DFT results

KSr2PuO6 (space group P21/c)
functional: r2SCAN
effective density of valence states at 300 K: 7.4e+19 per cm³
distance to the next valence band of its spin: 0.03 eV
distance to the valence top of the other spin: 0.11 eV

Y4SnBiN (space group Cmcm)
functional: r2SCAN+rVV10
states at the Fermi level per eV per atom of its element (Y 4d): 0.62
states at the Fermi level per eV per atom of its element (Sn 5s): 0.007
states at the Fermi level per eV per atom of its element (Sn 5p): 0.13
states at the Fermi level per eV per atom of its element (Bi 6s): 0.007
states at the Fermi level per eV per atom of its element (Bi 6p): 0.072
states at the Fermi level per eV per atom of its element (N 2p): 0.050

lanthanum tantalum oxide (LaTaO₄) (space group Cmc2₁), hole self-trapping
functional: r2SCAN
remark: The perfect crystal gains by a distortion that a defect or a carrier set off in another calculation, so it is probably unstable at 0 K, and these numbers are for the undistorted form
trapping energy: 0.67 eV
level above valence band: 2.09 eV
distortion energy: 1.42 eV
hopping barrier: 0.14 eV

orthorhombic perovskite TiCaO₃
functional: r2SCAN
formation energy: -3.45 eV/atom
expt.: formation enthalpy -1658.5 kJ/mol, or -3.4379 eV/atom (perovskite, 298 K)

strontium scandium oxide (Sr₃Sc₄O₉) (space group R3)
functional: r2SCAN+rVV10
shear modulus: 64 GPa
Young's modulus: 166 GPa

vanadium molybdenum sulfide (VMoS₄) (space group P6̄m2)
functional: r2SCAN+rVV10
nearest neighbours (V–S): 2.36 Å
nearest neighbours (Mo–S): 2.40 Å

palladium hafnium oxide (PdHfO₄) (space group P2/m)
functional: r2SCAN
density: 8.38 g/cm³
energy above competing phases: 37 meV/atom
cohesive energy: 5.73 eV/atom

Ta7Mo (space group Pmmm)
functional: r2SCAN
states at Fermi level with spin-orbit coupling: 1.05 per eV per atom

low-temperature Ru₂Ge₃, electron transport
functional: r2SCAN with spin–orbit coupling
remark: The undoped crystal's own electrons and holes change the coefficient by 10 μV/K or more up to 10¹⁹ per cm³ at 600 K and up to 10²⁰ at 900 K, and the second set's often at heavier doping and lower temperature too. Those values, of which some even have their sign reversed, hang on the gap, and on giving electrons and holes the same relaxation time. In the DFT code and without spin-orbit coupling, HSE06 gives these bands a gap of 0.87 eV
Seebeck coefficient at 300 K (doping 1e+18 per cm³): -626 μV/K
Seebeck coefficient at 300 K (doping 1e+19 per cm³): -428 μV/K
Seebeck coefficient at 300 K (doping 1e+20 per cm³): -234 μV/K
Seebeck coefficient at 300 K (doping 1e+21 per cm³): -74 μV/K

strontium scandium arsenide (SrScAs) (space group P4/nmm)
functional: r2SCAN+rVV10
states at the Fermi level: 0.56 per eV per atom

spinel Sc₂MgTe₄, calculated at 600 K
functional: r2SCAN+rVV10
frequency below which heat is carried (50%): 29 cm-1
frequency below which heat is carried (90%): 75 cm-1

Nb2W2VC5 (space group P3m1)
functional: PET-OMat-S (machine-learned potential)
lowest optical phonon at the zone centre (negative if imaginary): 75.99 cm⁻¹

Sr3Au2 (space group P4/mbm)
functional: r2SCAN
resistivity times mean free path along worst axis: 26.6 ×10⁻¹⁶ Ω m²

amorphous Si51Ti25La18Zr6 oxide
functional: r2SCAN+rVV10
remark: a learned potential made the glass; this method failed its lab check; its conductivities tend to be low
Allen-Feldman thermal conductivity (100 K): 0.387 W/(m K)
Allen-Feldman thermal conductivity (150 K): 0.534 W/(m K)
Allen-Feldman thermal conductivity (200 K): 0.638 W/(m K)
Allen-Feldman thermal conductivity (250 K): 0.713 W/(m K)
Allen-Feldman thermal conductivity (400 K): 0.844 W/(m K)
Allen-Feldman thermal conductivity (500 K): 0.890 W/(m K)

(010) MoSi₃C₄ surface (space group Cm), film thickness 4.6 Å
functional: r2SCAN
work function: 4.85 eV

Mg₂TeS (space group R3m)
functional: r2SCAN+rVV10 shifted to the HSE06 gap
calculated onset above band gap: 1.06 eV
onset of direct absorption at 10 per μm: 4.50 eV
direct absorption at 589 nm: 0.00 per μm
efficiency of an ideal solar cell 0.5 μm thick by direct absorption: 6.2 %

cesium copper palladium fluoride (Cs₂Cu₃PdF₁₂) (space group R3̄m)
functional: r2SCAN+U
magnetic moment: 0.00 μB/atom

SnS2 (space group Fd-3m), P on S's site
functional: r2SCAN, against HSE06's band edges
peak of the defect's emission: 0.82 eV
defect's classical barrier to capture: 0.43 eV

copper phosphide (Cu₃P₁₁) (space group Cm)
functional: r2SCAN
remark: signs depend on the cell's orientation
ions' part of the Pockels coefficient (r62): 0.06 pm/V
ions' part of the Pockels coefficient (r21): 0.07 pm/V
ions' part of the Pockels coefficient (r42): -0.06 pm/V
ions' part of the Pockels coefficient (r11): -0.05 pm/V
ions' part of the Pockels coefficient (r23): 0.18 pm/V
ions' part of the Pockels coefficient (r33): 0.06 pm/V

calcium phosphide (CaP₄) (space group P2₁/c)
functional: BLYP
electron effective mass: 0.84 m_e

copper hafnium telluride (Cu₂HfTe₃) (space group C2/m)
functional: r2SCAN
mean phonon frequency (Cu): 127 cm-1
mean phonon frequency (Hf): 110 cm-1
mean phonon frequency (Te): 118 cm-1

CaMoO4 (space group C2/m)
functional: r2SCAN
nearest neighbours (Mo–O): 1.74 Å
nearest neighbours (Ca–O): 2.26 Å

CdHg2S2Se (space group Cmc21)
functional: PET-MAD-S 1.6 (machine-learned potential)
volume: 27.0 Å³/atom

Co₆NiTa₂V₂ intermetallic (space group P3m1), biaxially strained by -4.5% in the (0001) plane, cell otherwise fixed
functional: r2SCAN
density of states within about 0.4 eV of the Fermi level: 0.714 states/eV per atom
energy relative to the unstrained cell: 103.1 meV/atom
mean in-plane stress, positive in tension: -33.37 GPa

8H hexagonal perovskite TaCrBa₂O₆, calculated at 300 K
functional: r2SCAN+U
cubic forces at classical thermal displacements percent of harmonic: 14
four phonon percent of heat carrying phonons scattering: 4
tunnelling percent of conductivity: 8

magnesium cadmium telluride (MgCdTe₂) (space group Pmc2₁), aluminum substituting for magnesium (Al_Mg), at the chemical potential limit most favorable to the defect
functional: r2SCAN+rVV10 with HSE06 band edges
remark: further charges may be stable
formation energy with Fermi level at valence band top (charge +1): -1.18 eV
formation energy with Fermi level at valence band top (charge -1): 3.47 eV

ZrSn₂ intermetallic (space group I4/mcm)
functional: vdW-DF2
formation energy: -0.10 eV/atom

sodium plutonium sulfide (Na₅PuS₅) (space group C2/m)
functional: r2SCAN
magnetic moment: 0.00 μB/atom

(21̄1̄9) CuAsO₃ surface (space group R3̄), CuAsO₂ (out of Cu₂As₂O₅) termination above O
functional: r2SCAN
surface energy: 0.31 J/m2

calcium chromium fluoride (CaCr₂F₁₂) (space group P1̄)
functional: r2SCAN+U+rVV10 shifted to the HSE06 gap
refractive index at 589 nm (at 29° from c): 1.76
refractive index at 589 nm (nearly perpendicular to the bc plane): 1.78
refractive index at 589 nm (at 14° from b): 1.80

BaZnSe₂O₆ (space group P2₁/c)
functional: r2SCAN
electron mass (at 10° from the normal to the bc plane): 5.5 m_e
electron mass (at 10° from c): 8.2 m_e
electron mass (along b): 8.5 m_e

TiNbGa2 (space group Amm2)
functional: r2SCAN
quadrupole coupling size (Nb): 18.1 MHz
highest NQR line (Nb): 3.00 MHz